Within r2SCAN+rVV10 with HSE06 band edges, a Ti substitutional on Nb (Ti_Nb) in NbOF3 (niobium oxide trifluoride) (Cmcm) (remark: further charges may be stable) is found to have a number of unpaired electrons in the 0 charge state of 1 and a number of unpaired electrons in the -1 charge state of 0.00.
NiAl2O4 (nickel aluminum oxide) (P4122) (at 600 K) was studied in r2SCAN+U, where its phononic part of the thermal conductivity equals 15 W/m-K, its κ_lat without phonon-isotope scattering equals 15 W/m-K, its lattice thermal conductivity at a grain size of 100 nm equals 8.2 W/m-K, its lattice thermal diffusivity (D_lat) equals 3.7 mm²/s, its isochoric heat capacity Cv equals 4.00 MJ/(m³ K) and its heat-capacity-weighted phonon–phonon linewidth in per cent of frequency equals 1.4.
BiBr6InRb2 (Fm-3m) was studied in LDA, where its V/N equals 37.2 Å³/atom.
BaZr3O4N2 (Cm) was studied in r2SCAN, where its total magnetic moment per atom equals 0.00 μ_B/atom.